compound	space group	case	theory	directionally averaged κL at 300 K from the r2SCAN phonon BTE with one element's mass altered [W/mK]	phonon thermal conductivity κph in the highest-κ direction at 300 K, from the Boltzmann equation with r2SCAN and a modified mass for one element [W/mK]	lowest directional κL at 300 K (r2SCAN, phonon BTE, mass of one element altered) [W/mK]	κ_lat anisotropy ratio (max/min) at 300 K from the r2SCAN phonon BTE with mass substitution on a single element	orientationally averaged lattice thermal conductivity κl at 300 K with monoisotopic elements and mass substitution on one species (Peierls–Boltzmann equation, r2SCAN) [W/mK]	average phonon linewidth-to-frequency ratio at 300 K from the r2SCAN Boltzmann transport equation with the mass of one element modified [%]
CdInAsS	R3m	temperature: 300, mass of: S, mass: 79.0	Boltzmann equation in r2SCAN+rVV10, with S's mass set to 79	8.93	9.29	8.75	1.06	9.01	1.69